{"formula": "cubic MnPtAs", "sg": "F-43m, No. 216", "case": "(110)-oriented surface, t_film = 4.2 Å", "xc": "PBEsol", "average nearest-neighbor distance ⟨dNN⟩ [angstrom]": 2.488, "slab thickness d between the centres of the outermost atoms [angstrom]": 2.128, "minimum distance between any two atoms [angstrom]": 2.481}
{"formula": "trigonal HfSiC2", "sg": "P3m1, No. 156", "case": "+2% uniaxial strain parallel to [1-100]", "xc": "PBEsol", "remark": "without LO-TO splitting", "ω_max(Γ) [cm⁻¹]": 777}
{"formula": "SrSm2S2F4", "sg": "C2/m", "xc": "PBEsol", "crystallographic density Dx [g/cm3]": 5.77}
{"formula": "B2 ZrRu", "xc": "r²SCAN+rVV10", "crystallographic density Dx [g/cm3]": 9.30, "formation energy ΔEcp relative to the most competing phases [meV/atom]": -330, "energy of cohesion [eV per atom]": 7.05, "density of states at the Fermi energy [per eV per atom]": 0.23}